Simulation summary

Ge on Al's site in amorphous Al2O3 was studied in HSE06 hybrid DFT (remark: this method missed its lab check; a learned potential made the glass), where its standard deviation over sites of the vertical level above valence band (charge +1 to 0) equals 0.23 eV, its standard deviation over sites of the vertical level above valence band (charge 0 to +1) equals 0.44 eV, its standard deviation over sites of the vertical level above valence band (charge 0 to -1) equals 0.29 eV and its standard deviation over sites of the vertical level above valence band (charge -1 to 0) equals 0.62 eV.
A Pt interstitial defect ($\mathrm{Pt_{i}}$) in glassy ZrO$_2$ was studied in HSE06 hybrid DFT (remark: this method missed its lab check; a learned potential made the glass; often inside a band), where its standard deviation over sites of the vertical level above valence band (charge +3 to +4) equals 0.19 eV and its standard deviation over sites of the vertical level above valence band (charge +2 to +3) equals 0.22 eV.